compound & space group & method & remark & result \\
\hline
Cu4Zn3 & R-3m & r2SCAN meta-GGA & - & total magnetic moment 0.00 μB/formula unit \\
Ca1 O3 Pb1 & P-1 & r2SCAN meta-GGA & - & net magnetic moment 0.00 μB/formula unit \\
C1 Co1 Mg1 Sc2 & P4/mmm & r2SCAN meta-GGA & - & magnetic moment 0.00 μB per formula unit \\
AgBTe2 & I-42d & HSE06+D3 & - & total magnetic moment 0.00 μB/formula unit \\
Br1 Cs3 F1 Fe1 I4 & Pc & r2SCAN+U & - & total spin moment per formula unit 0.00 μB \\
Ti4NH & P-3m1 & r2SCAN meta-GGA & - & total magnetic moment 0.00 μB/formula unit \\
Ca3SiO & Pnma & HSE06 hybrid DFT & - & net moment per formula unit 0.00 μB \\
V5P4 & I4/m & r2SCAN meta-GGA & - & total magnetic moment 0.00 μB/formula unit \\
Al1 As2 Y1 & P2_1/c & r2SCAN+rVV10 & - & magnetic moment per formula unit 0.00 μB \\
VPbO2 & R-3m & PBEsol+U & another spin order may be lower & net moment 1.88 μB/formula unit \\
Ag3 Co3 Pt1 Rh1 & P-4m2 & GGA-PBEsol & another spin order may be lower & net magnetic moment 6.73 μB/formula unit \\
Co3 Cr1 P4 & Pm & r2SCAN meta-GGA & - & total spin moment per formula unit 0.00 μB \\
Bi2 Na1 Rb1 Zn2 & P-3m1 & r2SCAN meta-GGA & - & net magnetic moment 0.00 μB/formula unit \\
BaAuC6 & R-3m & r2SCAN+rVV10 & - & total magnetic moment 0.00 μB per formula unit \\
Fe2 Ga1 Mn1 & P4/mmm & HISS & - & net moment per formula unit 9.54 μB \\
B4 V3 & Immm & r2SCAN meta-GGA & - & magnetic moment 0.00 μB per formula unit \\
Y2SO6 & P212121 & r2SCAN meta-GGA & - & total spin moment 0.00 μB per formula unit \\
Mn1 S6 W1 Zn2 & P1 & r2SCAN+rVV10 & the magnetic order is undecided & magnetic moment per formula unit 1.58 μB \\
Na1 Rb3 Te2 & Pmn2_1 & HSE06 hybrid DFT & - & total spin moment per formula unit 0.00 μB \\
Ba2 Ca1 Eu1 Mg2 & I4/mmm & HSE06 hybrid DFT & not the ground state & total magnetic moment per formula unit 7.51 μB \\
Al2 Ba3 Ge2 & Immm & r2SCAN+rVV10 & - & magnetic moment 0.00 μB/formula unit \\
Br1 Cl5 Mn1 Tl2 & I4mm & r2SCAN meta-GGA & another spin order may be lower & net magnetic moment per f.u. 3.00 Bohr magnetons \\
BaBiOsO6 & P312 & r2SCAN meta-GGA & - & magnetic moment 1.00 μB per formula unit \\
Co3 O4 & Cmmm & r2SCAN+U & - & total magnetic moment 0.00 μB per formula unit \\
O4 Pb2 Ti1 & P4/nmm & r2SCAN+rVV10 & - & magnetic moment 0.20 μB per formula unit \\
Ca1 Co1 Mo1 O6 Sr1 & I-4 & MS-PBEl & another spin order may be lower & magnetic moment 1.0 μB per formula unit \\
Ni1 P2 Pt1 Sc2 & Pmn2_1 & r2SCAN meta-GGA & - & total magnetic moment 0.00 μB/formula unit \\
Ba1 Cu1 La2 O5 & I4/mcm & r2SCAN meta-GGA & - & magnetic moment 0.00 μB per formula unit \\
Mg3 Mo3 N10 W2 & P6_3/mmc & r2SCAN meta-GGA & - & total magnetic moment per formula unit 0.00 μB \\
C2 N2 Ta1 Zr3 & R-3m & r2SCAN meta-GGA & - & total magnetic moment 0.00 μB/formula unit \\
LiNi3O4 & C2/m & r2SCAN+U & - & net moment 1.00 μB/formula unit \\
TiBr2 & P-3m1 & rVV10 & in its own antiferromagnetic order & magnetic moment 0.00 μB/formula unit \\